We ran HSE06 on triclinic RbRa$_2$Nb$_3$O$_{10}$ (P1) and found that its conventional cell volume (Z = 1) is 241.1 Å³.
We ran PBEsol on monoclinic LaBrCl$_2$ (Pm) and found that its volume of the conventional unit cell is 217.1 Å³ and its number of atoms in the cell is 8.
We ran r2SCAN+rVV10 on orthorhombic Pd$_5$Te$_3$ (Pmmn) and found that its conventional cell volume (Z = 2) is 317.8 Å³ and its volume per atom is 19.86 Å³.
We ran r2SCAN on CuRuO3 (Cmmm) and found that its cell volume (Z = 4) is 217.6 Å³.
We ran r2SCAN on MnGaSi (P4/nmm) and found that its unit-cell volume is 84.30 Å³, its number of atoms in the cell is 6 and its volume per atom is 14.05 Å³.
When cubic SrB$_6$ (Pm$\bar{3}$m) is calculated with PBEsol, the conventional cell volume (7 atoms) is 72.82 Å³ and the volume per atom is 10.40 Å³.
We ran MACE-MPA-0 (machine-learned potential) on trigonal HfSc$_3$Zn$_8$ (P3m1) and found that its unit cell volume (12 atoms) is 200.0 Å³.
We ran LDA on triclinic Os$_2$AlInO$_8$ (P$\bar{1}$) (remark: doubtful) and found that its unit cell volume (12 atoms) is 126.4 Å³ and its volume per atom is 10.53 Å³.
We ran GFN1-xTB (tight binding) on cubic Cu$_3$AgI$_4$ (P$\bar{4}$3m) and found that its unit cell volume (8 atoms) is 249.0 Å³ and its volume per atom is 31.12 Å³.
When monoclinic RuPS (P2$_1$/c) is calculated with PBEsol, the unit-cell volume (Z = 4) is 176.4 Å³.
We ran SevenNet-l3i5 (machine-learned potential) on cubic CuCr$_2$Se$_4$ (Fd$\bar{3}$m) and found that its unit cell volume (56 atoms) is 1126 Å³.
We ran r2SCAN+D3(BJ) on monoclinic Zr$_2$NbTe$_6$ (C2/m) and found that its unit cell volume (18 atoms) is 542.3 Å³.
We ran r2SCAN on orthorhombic Li$_2$HgSnS$_2$Se$_2$ (Fmm2) and found that its unit cell volume (32 atoms) is 783.1 Å³.
When trigonal Ge$_4$S$_3$Cl$_2$ (P$\bar{3}$m1) is calculated with rev-vdW-DF2, the unit cell volume is 195.5 Å³ and the number of formula units Z is 1.
When C11b Ti$_2$Pd is calculated with r2SCAN, the unit-cell volume (Z = 2) is 95.80 Å³.
We ran PET-OMat-S (machine-learned potential) on trigonal Cu$_2$ThSb$_2$ (P$\bar{3}$m1) and found that its cell volume V is 119.0 Å³, its number of formula units Z is 1 and its volume per atom is 23.79 Å³.
We ran SevenNet-0 (machine-learned potential) on cubic Mn$_3$Al (Fm$\bar{3}$m) (remark: not the ground state) and found that its unit cell volume (Z = 4) is 187.1 Å³.
We ran r2SCAN on Sr2Sb2O7 (Imma) and found that its cell volume V (Z = 4) is 601.5 Å³ and its volume per atom is 13.67 Å³.
When orthorhombic TaNb$_6$Al (Pmm2) is calculated with r2SCAN, the volume of the unit cell (Z = 1) is 143.1 Å³ and the volume per atom is 17.89 Å³.
When orthorhombic YAgSe$_2$ (Pmm2) is calculated with PBE0, the cell volume V is 94.78 Å³ and the number of formula units Z is 1.
We ran PBEsol on WAs2 (C2/m) and found that its unit cell volume is 200.8 Å³ and its number of atoms in the cell is 12.
We ran AM05 on orthorhombic Ag$_3$CuAl$_4$ (Pmmm) and found that its unit cell volume is 123.3 Å³, its number of formula units Z is 1 and its volume per atom is 15.41 Å³.
We ran r2SCAN on monoclinic Ti$_4$CN$_3$ (C2/m) and found that its conventional cell volume (16 atoms) is 154.8 Å³ and its volume per atom is 9.678 Å³.
When tetragonal Sr$_2$NbPbO$_6$ (P4/mmm) is calculated with LDA, the unit cell volume is 140.7 Å³ and the number of formula units Z is 1.
When rhombohedral Cu$_3$AsP (R$\bar{3}$m) is calculated with r2SCAN+rVV10, the unit cell volume (hexagonal axes, Z = 12) is 904.8 Å³.
When trigonal ZrPt$_2$Se$_6$ (P$\bar{3}$m1) is calculated with PBE+D3(BJ), the unit cell volume (Z = 1) is 192.9 Å³.
When 1T-HfSe$_2$ (P$\bar{3}$m1) is calculated with PBE+D3(BJ), the unit cell volume (Z = 1) is 72.63 Å³ and the volume per atom is 24.21 Å³.
We ran PBEsol on tetragonal Ti$_2$PdSb$_3$ (P$\bar{4}$m2) and found that its unit cell volume is 118.2 Å³ and its number of formula units Z is 1.
When orthorhombic Ta$_4$N$_3$ (Fmmm) is calculated with HSE06, the unit cell volume (Z = 4) is 326.4 Å³ and the volume per atom is 11.66 Å³.
When Ga2VI8 (C2/m) is calculated with r2SCAN+U+rVV10, the unit cell volume (Z = 2) is 844.8 Å³.
We ran r2SCAN on trigonal YScCu$_2$Ge$_2$ (P3m1) and found that its volume of the conventional unit cell is 105.4 Å³ and its number of formula units Z is 1.
We ran HSE06+D3 on monoclinic (SCl$_3$)(ICl$_4$) (P2$_1$/c) and found that its conventional cell volume is 994.3 Å³ and its number of formula units Z is 4.